Calculated properties

silver lead uranium sulfide AgPb2US5 in Cmc21 by r2SCAN+rVV10 shifted to the HSE06 gap => calculated onset–gap separation (E_onset − E_gap) 0.31 eV, energy at which direct absorption first reaches 10 per micrometre 2.44 eV, α at 589 nm (direct transitions only) 2.6 per μm, ideal PCE at 0.5 μm absorber thickness (direct transitions only) 21.8 %
Rb2AuNpO6 in I4/mmm by r2SCAN shifted to the HSE06 gap => calculated onset–gap separation (E_onset − E_gap) 0.76 eV, energy at which direct absorption first reaches 10 per micrometre 3.04 eV, α at 589 nm (direct transitions only) 0.00 per μm, ideal PCE at 0.5 μm absorber thickness (direct transitions only) 4.3 %
barium zinc arsenide Ba2ZnAs2 in Cmc21 by r2SCAN+rVV10 shifted to the HSE06 gap => calculated onset–gap separation (E_onset − E_gap) 0.60 eV, energy at which direct absorption first reaches 10 per micrometre 1.84 eV, α at 589 nm (direct transitions only) 15 per μm, ideal PCE at 0.5 μm absorber thickness (direct transitions only) 15.1 %
lithium tin ruthenium oxide Li4SnRuO6 in C2 by r2SCAN shifted to the HSE06 gap => calculated onset–gap separation (E_onset − E_gap) 0.04 eV, energy at which direct absorption first reaches 10 per micrometre 2.13 eV, ideal PCE at 0.5 μm absorber thickness (direct transitions only) 13.7 %
francium sodium arsenide FrNa5As2 in Immm by r2SCAN shifted to the HSE06 gap + SOC => calculated onset–gap separation (E_onset − E_gap) 0.15 eV, energy at which direct absorption first reaches 10 per micrometre 1.71 eV, α at 589 nm (direct transitions only) 20 per μm, ideal PCE at 0.5 μm absorber thickness (direct transitions only) 4.7 %
gold gallium oxide AuGaO2 in P63/mmc by r2SCAN shifted to the HSE06 gap => calculated onset–gap separation (E_onset − E_gap) 1.74 eV, energy at which direct absorption first reaches 10 per micrometre 3.08 eV, α at 589 nm (direct transitions only) 0.00 per μm, ideal PCE at 0.5 μm absorber thickness (direct transitions only) 2.0 %
PbMnIrO6 in P-31c by r2SCAN+U shifted to the HSE06 gap => calculated onset–gap separation (E_onset − E_gap) 0.38 eV, energy at which direct absorption first reaches 10 per micrometre 1.35 eV, ideal PCE at 0.5 μm absorber thickness (direct transitions only) 17.0 %
lithium iron oxide Li6Fe2O7 in P-1 by r2SCAN+U shifted to the HSE06 gap => calculated onset–gap separation (E_onset − E_gap) 0.20 eV, energy at which direct absorption first reaches 10 per micrometre 3.26 eV, α at 589 nm (direct transitions only) 0.00 per μm, ideal PCE at 0.5 μm absorber thickness (direct transitions only) 7.0 %
bismuth gallium sulfide Bi3GaS6 in Cmc21 by r2SCAN+rVV10 shifted to the HSE06 gap => calculated onset–gap separation (E_onset − E_gap) 0.23 eV, energy at which direct absorption first reaches 10 per micrometre 2.53 eV, α at 589 nm (direct transitions only) 0.00 per μm, ideal PCE at 0.5 μm absorber thickness (direct transitions only) 13.5 %
AgCaO8Se2 in C2/m by r2SCAN shifted to the HSE06 gap => calculated onset–gap separation (E_onset − E_gap) 0.08 eV, energy at which direct absorption first reaches 10 per micrometre 2.25 eV, α at 589 nm (direct transitions only) 0.00 per μm, ideal PCE at 0.5 μm absorber thickness (direct transitions only) 17.3 %
SiTe3Ti in R-3 by r2SCAN+rVV10 shifted to the HSE06 gap => calculated onset–gap separation (E_onset − E_gap) 0.30 eV, energy at which direct absorption first reaches 10 per micrometre 1.46 eV, α at 589 nm (direct transitions only) 44 per μm, ideal PCE at 0.5 μm absorber thickness (direct transitions only) 24.1 %